{"formula": "Cd₄Se₂SnTe₃", "sg": "Cm", "case": "lattice parameters set to SnGe₄Se₂Te₃ values", "xc": "r2SCAN", "remark": "doubtful: the cells may differ in a second way, such as a distortion that only some of them made, so their differences needn't come from the stated change; without LO-TO splitting", "highest zone-center phonon frequency [cm-1]": 186}
{"formula": "Pb₆S₂SeTe₃", "sg": "Pmmm", "xc": "HSE06", "computed smallest direct gap [eV]": 0.433}
{"formula": "Au₃C₆KN₆Ni", "sg": "P312", "xc": "r2SCAN", "energy above hull [meV/atom]": 228, "cohesive energy [eV/atom]": 5.17, "density [g/cm³]": 4.55, "formation energy with spin-orbit coupling [eV/atom]": 0.133}
{"formula": "RuZn₁₃", "sg": "C2/m", "xc": "r2SCAN", "plasma frequency [eV]": 4.72, "rms Fermi velocity [×10⁵ m/s]": 7.40, "resistivity times mean free path [×10⁻¹⁶ Ω m²]": 17.7, "lowest plasma frequency [eV]": 4.34, "highest plasma frequency [eV]": 5.20, "resistivity times mean free path along best axis [×10⁻¹⁶ Ω m²]": 15.6}
{"formula": "zinc oxide", "case": "F dopant on an O site complexed with H in an interstitial position", "xc": "HSE06", "remark": "shallow levels aren't counted", "lowest stable charge [e]": 0}
{"formula": "Ga₃PtSr₂", "sg": "Pmm2", "xc": "r2SCAN", "elastic constant (C44) [GPa]": 26.7, "elastic constant (C55) [GPa]": 26.7, "elastic constant (C66) [GPa]": 29.1}
{"formula": "AmInIr", "sg": "P6̄2m", "case": "193Ir Mössbauer spectrum", "xc": "r2SCAN", "mean isomer shift against Ir metal [mm/s]": 1.27}
{"formula": "BiInTi₄", "sg": "Cmmm", "xc": "r2SCAN", "field gradient Vzz (In) [×10²¹ V/m²]": -11.5, "field gradient's asymmetry (In)": 0.31, "quadrupole coupling size (In) [MHz]": 214, "highest NQR line (In) [MHz]": 35.4, "field gradient Vzz (Bi) [×10²¹ V/m²]": 7.59, "field gradient's asymmetry (Bi)": 0.74}